Simulation summary

NaLaHg2Ti4O12 (Imm2, orthorhombic) by r²SCANh → static permittivity 174
Cu2HfS3 (P21/m, monoclinic) by r²SCAN → static permittivity 17
Mg2CuGaSe4 (I-42m, tetragonal) by PBEsol (remark: doubtful) → static permittivity 10
ZnAlSbTe (R3m), -2% uniaxial strain along [1-100] by PBEsol (remark: doubtful) → static permittivity 12
takedaite (tricalcium borate) by r²SCANh → static permittivity 10
Ag2GaBO4 (I-4, tetragonal) by r²SCAN → static permittivity 11
SnGeOF2 (C2/m, monoclinic) by r²SCAN and r²SCAN+rVV10 → static permittivity 12
β-moly disilicide (P6222, hexagonal) by r²SCAN → static permittivity 52
BiSbTe3 (P21/m, monoclinic) by r²SCAN and r²SCAN+rVV10 → static permittivity 72
Ca3Gd4O9 (R3, rhombohedral) by r²SCAN and HSE06 → static permittivity 25
ThCu2P2 (P-3m1, trigonal) by r²SCAN → static permittivity 30
Mg2(AsO4)F (Cc, monoclinic) by r²SCAN → static permittivity 7
Mg4Se3S (R3m, rhombohedral) by r²SCAN+rVV10 → static permittivity 6
CsI3 (Pnma) by r²SCAN and r²SCAN+rVV10 → static permittivity 7
chalcopyrite magnesium germanium diphosphide by PBEsol (remark: doubtful) → static permittivity 12
LiAgIn2Se3Te (P1, triclinic) by PBEsol (remark: doubtful) → static permittivity 11